crystal, symmetry, case, functional, result
Cs2O4ScY, P-3m1, -, SevenNet-l3i5 (machine-learned potential), polycrystalline shear modulus in the Voigt-Reuss-Hill approximation 41.21 GPa; Young's modulus (Voigt–Reuss–Hill average) 106.3 GPa; elastic modulus C11 173.9 GPa; elastic modulus C12 67.25 GPa; elastic modulus C13 31.42 GPa; elastic modulus C33 157.8 GPa
Ag2AsS2Se2Zn, C2, -, PET-MAD-S 1.6 (machine-learned potential), "polycrystalline shear modulus in the Voigt-Reuss-Hill approximation 8.82 GPa; Young's modulus (Voigt–Reuss–Hill average) 25.06 GPa; highest zone-center phonon frequency of the computed cell 285.0 cm^-1; energy of mixing ΔE_mix (reference states: Ag2ZnAsS4 and Ag2ZnAsSe4, both in space group I-4) 3.860 meV/atom; ν (Hill average) 0.421; longitudinal wave velocity of the polycrystalline aggregate 3.587 km s⁻¹"
C4MoNb2Ta, P-1, P-1-ordered, PBEsol, polycrystalline shear modulus in the Voigt-Reuss-Hill approximation 210.5 GPa; Young's modulus (Voigt–Reuss–Hill average) 520.0 GPa; highest zone-center phonon frequency of the computed cell 701.1 cm^-1; ν (Hill average) 0.235; longitudinal wave velocity of the polycrystalline aggregate 7.872 km s⁻¹; aggregate shear-wave velocity VS 4.630 km s⁻¹
Al4As5In3P2, Cm, -, PBEsol, polycrystalline shear modulus in the Voigt-Reuss-Hill approximation 35.21 GPa; Young's modulus (Voigt–Reuss–Hill average) 90.06 GPa; ν (Hill average) 0.279; Vickers hardness HV from an empirical formula 5.317 GPa; longitudinal wave velocity of the polycrystalline aggregate 5.133 km s⁻¹; aggregate shear-wave velocity VS 2.842 km s⁻¹
Y3Au2Mg3, P-62m, -, PET-OMat-S (machine-learned potential), polycrystalline shear modulus in the Voigt-Reuss-Hill approximation 18.80 GPa; Young's modulus (Voigt–Reuss–Hill average) 50.90 GPa; elastic modulus C11 76.96 GPa; elastic modulus C12 49.03 GPa; elastic modulus C13 47.11 GPa; elastic modulus C33 80.89 GPa
CrN5Nb2Ti2, R-3m, ordered R-3m structure with 43% unlike-atom pairs, MACE-MPA-0 (machine-learned potential), polycrystalline shear modulus in the Voigt-Reuss-Hill approximation 122.2 GPa; Young's modulus (Voigt–Reuss–Hill average) 318.9 GPa; elastic modulus C11 434.1 GPa; elastic modulus C12 178.5 GPa; elastic modulus C13 217.1 GPa; elastic modulus C33 366.4 GPa
LaRuFeSi2, I-4m2, -, PET-OMat-S (machine-learned potential), polycrystalline shear modulus in the Voigt-Reuss-Hill approximation 69.53 GPa; Young's modulus (Voigt–Reuss–Hill average) 173.1 GPa; elastic modulus C11 221.9 GPa; elastic modulus C12 96.35 GPa; elastic modulus C13 67.91 GPa; elastic modulus C33 143.7 GPa
HgPb2SSe2, Cmc21, -, PBEsol, polycrystalline shear modulus in the Voigt-Reuss-Hill approximation 18.23 GPa; Young's modulus (Voigt–Reuss–Hill average) 46.97 GPa; ν (Hill average) 0.289; longitudinal wave velocity of the polycrystalline aggregate 2.732 km s⁻¹; aggregate shear-wave velocity VS 1.489 km s⁻¹